Simulation summary

With r²SCAN, we obtain for VCuGe2 (P4/nmm) a Vzz at the V nucleus of -2.29 ×10²¹ V/m², a η of the EFG at V of 0.00, an unsigned quadrupole coupling constant (QCC) of V of 2.87 MHz, a highest ν_NQR(V) of 0.616 MHz, a Vzz at the Cu nucleus of 2.18 ×10²¹ V/m² and a η of the EFG at Cu of 0.00.
With HSE06, we obtain for the SrGeTeO6 (11-20) surface (No. 149) (10.2 Å thick film) a surface energy of 1.18 J m-2.
With r²SCAN, we obtain for the La5O2NS4 (201) surface (No. 12) an E_vac − E_VBM of 4.63 eV.
Calculations on FeGa2S4 (P-3m1) with vdW-DF-cx yield a sliding energy barrier of 1.34 meV/Å^2 and a barrier height for layer gliding (at the higher-barrier gap where there are two) of 1.34 meV/Å^2.
With r²SCAN, we obtain for Sr2LaTaN4 (No. 31) (remark: signs depend on the cell's orientation) a SHG coefficient d33 of -19.2 pm/V, a SHG coefficient d32 of 7.74 pm/V and a SHG coefficient d31 of 6.28 pm/V.
Calculations on Y3Sn7 (No. 65) with r²SCAN yield a ρλ along the worst axis of 32.5 ×10⁻¹⁶ Ω m².
With r²SCAN, we obtain for YMg4Pd (Pmma) a Vzz at the Y nucleus of 4.76 ×10²¹ V/m², a η of the EFG at Y of 0.13, a Vzz at the Pd nucleus of -3.72 ×10²¹ V/m², a η of the EFG at Pd of 0.70, an unsigned quadrupole coupling constant (QCC) of Pd of 59.3 MHz and a highest ν_NQR(Pd) of 16.5 MHz.
With r²SCAN, we obtain for Tl3TeBr (C2/m) (+3% biaxial strain in the (100) plane, other dimensions held) a lowest zone-centre optic mode frequency (negative when imaginary) of 14.60 1/cm.
Calculations on Tl2PuO2Cl4 (C2/m) with r²SCAN+rVV10 shifted to the HSE06 gap yield a computed absorption onset energy minus bandgap of 0.10 eV, an E_onset (direct absorption, α = 10/μm) of 3.53 eV, a direct absorption coefficient at 589 nm of 0.00 per μm and an ideal PCE at 0.5 μm absorber thickness (direct transitions only) of 16.4 %.
Calculations on P-3m1 SrZn2P2(10-11) on Pmc21 ScAlN2(010) [wurtzite (10-10)] with r²SCAN+rVV10 with HSE06 band edges yield a VBM of the film relative to the substrate of 1.36 eV and a CBM of the film relative to the substrate of -1.41 eV.
With GGA-PBEsol, we obtain for AsTe2 (No. 12) (+1.5% shear deformation between [001] and [010]) (remark: without LO-TO splitting) an ω_max(Γ) of 192 1/cm.
Calculations on electron transport in Ca2TiO4 (No. 62) with r²SCAN+SOC yield a Seebeck coefficient at 600 K and a carrier concentration of 1e+18 cm⁻³ of -600 uV/K, a Seebeck coefficient at 600 K and a carrier concentration of 1e+19 cm⁻³ of -403 uV/K, a Seebeck coefficient at 600 K and a carrier concentration of 1e+20 cm⁻³ of -213 uV/K and a Seebeck coefficient at 600 K and a carrier concentration of 1e+21 cm⁻³ of -71 uV/K.
With r²SCAN+SOC, we obtain for mobile holes (h⁺) in BaCa2In6O12 (No. 174) (remark: The holes are so heavy that they may hop rather than move in bands, which the calculation assumes) a maximum S²σ/τ at 300 K of 14 ×10¹⁰ W/(m K² s) and a maximum S²σ/τ at 900 K of 18 ×10¹⁰ W/(m K² s).
Calculations on Ti2CSb (No. 166) with GGA-PBEsol yield a lowest zone-centre optic mode frequency (negative when imaginary) of 96.69 1/cm, a basal-plane resistivity due to electron-phonon scattering at 300 K of 21.07 μΩ cm, a phonon contribution to the c-axis resistivity at 300 K of 50.86 μΩ cm, a λe-ph of 0.630 and a 300 K electron mean free path of 3.436 nm.
With HSE06, we obtain for Rb3Na3CaBr8 (No. 166) a computed electronic band gap of 5.50 eV.
Calculations on Li2CdUSe4 (No. 10) with r²SCAN yield a mh* along b of 0.55 m₀, a hole mass along an axis tilted 8° from [101] of 9.9 m₀ and a hole mass along an axis tilted 8° from [10−1] of 46 m₀.
With rVV10, we obtain for TiSn3Te7S (No. 6) a DOS near EF (about ±0.4 eV) of 0.458 states/eV per atom, a Voigt–Reuss–Hill shear modulus of 12.90 GPa, an E_VRH of 33.43 GPa, a frequency of the highest optical mode at Γ in the computed cell of 268.2 1/cm and a Poisson's ratio νH in the Hill approximation of 0.295.
With r²SCAN, we obtain for Ti5Zn (No. 65) a shear modulus of elasticity of 54.3 GPa, a Young's modulus of 140 GPa, a Poisson's ratio of 0.29, a mass per unit volume of 5.04 g/cm3, a hydrostatic bulk modulus of 108 GPa and a universal anisotropy index A^U of 2.0.
Calculations on Ti3O (Cmcm) with GGA-PBEsol (remark: without LO-TO splitting) yield an ω_max(Γ) of 501 1/cm.
Calculations on MgMn4O8 (Imm2) with HSE06 yield a largest absolute integrated magnetization in any Mn atomic sphere of 3.33 μB.
With r²SCAN, we obtain for AuScAs2O7 (No. 5) a dE_g/dP of 4.3 meV/GPa, a computed volumetric deformation potential of the energy gap of -0.39 eV and a hydrostatic bulk modulus of 90.3 GPa.
Calculations on V3Mo3Sn2 (R32) with r²SCAN yield a K0 of 205 GPa.
Calculations on Nb3SbTe3 (No. 176) with r²SCAN+rVV10 (remark: metallic, and in good metals electrons carry most of the heat) yield a bulk/shear modulus ratio of 1.72, a longitudinal wave velocity of 4.18 km/s, a shear wave velocity of 2.39 km/s, a Debye-averaged speed of sound of 2.66 km/s, a TD of 268 K and a minimum lattice thermal conductivity κ_min of 0.57 W/(m K).
Calculations on NaGaGe2O6 (C2/c) with r²SCAN yield a mh* along b of 2.9 m₀, a hole mass along an axis tilted 6° from [10−1] of 4.1 m₀ and a hole mass along an axis tilted 28° from [101] of 5.4 m₀.
Calculations on YScW2N6 (No. 15) (600 K) with r²SCAN yield a phonon thermal conductivity (κph) of 4.0 W/(m K), an isotopically pure lattice thermal conductivity of 4.0 W/(m K), a lattice thermal conductivity κL for 100 nm grains of 2.9 W/(m K), a phonon thermal diffusivity of 1.6 mm²/s, a CV/V of 2.50 MJ/(m³ K) and an anharmonic phonon line width in % of frequency (heat-capacity-weighted average) of 3.6.
With HSE06+SOC, we obtain for holes in LaTiNbO6 (C2) a Seebeck coefficient at 600 K and a carrier concentration of 1e+18 cm⁻³ of 790 uV/K, a Seebeck coefficient at 600 K and a carrier concentration of 1e+19 cm⁻³ of 592 uV/K, a Seebeck coefficient at 600 K and a carrier concentration of 1e+20 cm⁻³ of 395 uV/K and a Seebeck coefficient at 600 K and a carrier concentration of 1e+21 cm⁻³ of 207 uV/K.
With r²SCAN, we obtain for the (100) surface of Cs2HgSnTe4 (I-42m) (13.5 Å film) an E_vac − E_VBM of 5.28 eV.
Calculations on Ba4AsPO (Cmcm) with r²SCAN+rVV10 yield a me*[100] of 0.23 m₀, a me* along c of 0.23 m₀ and a b-axis electron effective mass of 0.84 m₀.
With r²SCAN+rVV10, we obtain for CuAuTe2 (C2/m) (remark: elastically unstable) a mass per unit volume of 8.98 g/cm3.
With vdW-DF-cx, we obtain for SrScSn (No. 129) a DOS near EF (about ±0.2 eV) of 1.372 states/eV per atom.
Calculations on C6H14N8O4S2 (No. 15) with r²SCAN+rVV10 shifted to the HSE06 gap yield a n (λ = 589 nm, E at 10° to a) of 1.55, an index of refraction along b at a wavelength of 589 nm of 1.83 and a n(589 nm) at 18° from c of 1.96.
With r²SCAN, we obtain for Sr2ZnS3 (No. 62) a dE_g/dP of -35.5 meV/GPa, a computed volumetric deformation potential of the energy gap of 1.86 eV, a computed direct band gap deformation potential ∂Eg,dir/∂ln V of 1.86 eV and a hydrostatic bulk modulus of 52.3 GPa.